Calculated properties

Ir5Be3Si2 [I4/m] | DFT-r2SCAN | total magnetic moment: 0.00 μB/formula unit
monoclinic NaInS2 [P2, monoclinic] | DFT-r2SCAN | magnetic moment: 0.00 μB per formula unit
Co3NiSiSn [P3m1] | DFT-PBE (remark: another spin order may be lower) | total spin moment: 1.81 μB per formula unit
monoclinic LaScHfO5 [P21, monoclinic] | DFT-r2SCAN | magnetic moment: 0.00 μB per formula unit
orthorhombic Th2(CN2)N2 [Cmce, orthorhombic] | DFT-PBEsol | magnetic moment: 0.00 μB/formula unit
tetragonal BaNdMn2O5 [P4/mmm, tetragonal] | DFT-HSE06 (remark: other calculations of this phase find no net moment) | total spin moment per formula unit: 12.00 μB
tetragonal Pt12FeNi2 [I4/m, tetragonal] | DFT-PBEsol (remark: another spin order may be lower) | total magnetic moment: 6.41 μB per formula unit
orthorhombic LiAg3O4 [Cmmm, orthorhombic] | DFT-r2SCAN | total spin moment per formula unit: 0.00 μB
LiHgVO4 [Cmcm] | DFT-r2SCAN | net moment per formula unit: 0.00 μB
rhombohedral MnSnO3 (manganese metastannate) [R32, rhombohedral] | PW91 (remark: not the ground state) | net moment m per formula unit: 4.94 Bohr magnetons
orthorhombic Zn2RhO4 [Imma, orthorhombic] | DFT-r2SCAN (remark: the magnetic order is undecided) | total magnetic moment: 1.00 μB per formula unit
Cs2La2Ti3O10 [I4/mmm] | r2SCAN+U | total magnetic moment: 0.00 μB/formula unit
tetragonal MnFeCo3Ni3 [P4mm, tetragonal] | WC (remark: another spin order may be lower) | magnetic moment: 11.85 μB/formula unit
tetragonal TaNb2MoS2 [P4mm, tetragonal] | r2SCAN+rVV10 | total spin moment per formula unit: 0.00 μB
monoclinic Ta3SBr7 [Cm, monoclinic] | r2SCAN+D3 | total spin moment per formula unit: 0.00 μB
monoclinic La2Gd4O9 [C2/m, monoclinic] | DFT-r2SCAN | net moment m per formula unit: 0.00 Bohr magnetons
CeFe4B4 [P42/n] | DFT-r2SCAN | net moment: 0.00 μB/formula unit
hexagonal Sc2Zr6Ga3C4Cl [P-6m2, hexagonal] | DFT-r2SCAN | total magnetic moment: 0.00 μB/formula unit
orthorhombic YZr3Si4 [Pmma, orthorhombic] | DFT-r2SCAN | magnetic moment: 0.00 μB/formula unit
monoclinic Ca2ZnS3 [Cc, monoclinic] | r2SCAN+rVV10 | magnetic moment: 0.00 μB/formula unit
tetragonal RbTaTeO6 [P4122, tetragonal] | DFT-HSE06 | total magnetic moment: 0.00 μB per formula unit
hexagonal LaAuO2 [P63/mmc, hexagonal] | DFT-r2SCAN | magnetic moment per formula unit: 0.00 μB
cubic Ba16OTe15 [Im-3m, cubic] | r2SCAN+rVV10 | total magnetic moment per formula unit: 0.00 μB
tetragonal SrCuSF [P4/nmm, tetragonal] | DFT-r2SCAN | total magnetic moment: 0.00 μB per formula unit